First-principles data

MnSi<sub>2</sub> in P4/mmm, no. 123 by rVV10 => net magnetic moment μ 0.16 μ_B/atom